Calculated properties

Compound; Symmetry; Case; Functional; Result
AuPt2Mg3; P4/mmm; -; AM05; wavenumber of the lowest-lying optical phonon at the Brillouin zone centre (negative if imaginary) 62.72 cm^-1
In2Rh; Fm-3m; -; PET-MAD-S 1.6 (machine-learned potential); wavenumber of the lowest-lying optical phonon at the Brillouin zone centre (negative if imaginary) 143.7 cm^-1
Ga3AlS6; P1; -; r2SCAN; wavenumber of the lowest-lying optical phonon at the Brillouin zone centre (negative if imaginary) 78.91 cm^-1
L12 AlPt3; -; -; HSE06; wavenumber of the lowest-lying optical phonon at the Brillouin zone centre (negative if imaginary) 105.8 cm^-1
ZnMg2N2; I4/mmm; -1% axial strain in the [100] direction; PBEsol; "wavenumber of the lowest-lying optical phonon at the Brillouin zone centre (negative if imaginary) 161.2 cm^-1; isotropic average of the lattice thermal conductivity tensor at room temperature 17.41 W/mK; phonon thermal conductivity perpendicular to the c-axis at room temperature 16.39 W/mK; c-axis κ_lat at room temperature 19.45 W/mK; isotopically pure lattice thermal conductivity κ_pure at room temperature, averaged over x, y and z 18.64 W/mK"
AlZr2Cd; P4/mmm; -; BEEF-vdW; wavenumber of the lowest-lying optical phonon at the Brillouin zone centre (negative if imaginary) 88.17 cm^-1
AlMo7; P4/mmm; -; HSE06; wavenumber of the lowest-lying optical phonon at the Brillouin zone centre (negative if imaginary) 145.8 cm^-1
Fe2Pd; Cmmm; -; MACE-MPA-0 (machine-learned potential); wavenumber of the lowest-lying optical phonon at the Brillouin zone centre (negative if imaginary) 112.8 cm^-1
Zn3GeN; Pm-3m; -; PET-MAD-S 1.6 (machine-learned potential); wavenumber of the lowest-lying optical phonon at the Brillouin zone centre (negative if imaginary) -43.34 cm^-1
Te; R-3; -; PET-OMAD-S (machine-learned potential); wavenumber of the lowest-lying optical phonon at the Brillouin zone centre (negative if imaginary) 65.37 cm^-1
MoPbSe4; P-1; -; PBEsol; wavenumber of the lowest-lying optical phonon at the Brillouin zone centre (negative if imaginary) 26.15 cm^-1
Mo3B4; Immm; -; r2SCAN; wavenumber of the lowest-lying optical phonon at the Brillouin zone centre (negative if imaginary) 86.73 cm^-1